PdPt3 [I4/mmm] / r²SCAN / elastic shear modulus: 60.8 GPa / Young modulus: 168 GPa / ν: 0.38 / crystallographic density Dx: 18.9 g cm⁻³ / bulk modulus under hydrostatic loading: 241 GPa / universal anisotropy factor AU: 0.56